Computed values

Task: estimate the r2SCAN meta-GGA result for B19 VPt (evaluated at temperature T = 600 K).
Answer: median vg (heat carriers, lowest-κ direction) 1.9 km s⁻¹ and median lifetime of heat-carrying phonons along the direction of lowest thermal conductivity 13 ps

Task: estimate the r2SCAN meta-GGA result for NaLiPbF6 (P-31c, #163).
Answer: energy above the ground-state hull 22 meV/atom, cohesive energy Ec 3.78 eV/atom, ρ_calc 4.83 g cm⁻³ and formation enthalpy with spin-orbit coupling -2.553 eV/atom

Task: estimate the r2SCAN meta-GGA result for Sc2Ni3B6 (Cmmm, #65).
Answer: rigidity modulus 149 GPa and Young's modulus E 363 GPa

Task: estimate the r2SCAN meta-GGA result for Sr2AuSn6 (Amm2, #38).
Answer: formation enthalpy -0.42 eV/atom

Q: What does r2SCAN meta-GGA give for LiSiSe2 (P-1, #2)?
A: The rigidity modulus is 15 GPa and the Young's modulus E is 36 GPa.

Q: What does HSE06 hybrid DFT give for ZrCu2Ge2 (I4/mmm, #139)?
A: The formation enthalpy is -0.35 eV/atom.

Task: estimate the r2SCAN meta-GGA result for AlBP2 (R3m, #160) (+2.4% shear deformation between [1-100] and [0001]).
Answer: mean nearest-neighbor separation 2.081 angstrom, d_min(B–first shell) 1.972 angstrom and maximum first-shell bond length around boron 2.138 angstrom

Task: estimate the r2SCAN meta-GGA result for Sc2InSe4 (Cmcm, #63).
Answer: mean Bader basin volume V_Bader of Sc 10.8 Å3, mean Bader basin volume V_Bader of In 20.9 Å3 and mean Bader basin volume V_Bader of Se 31.0 Å3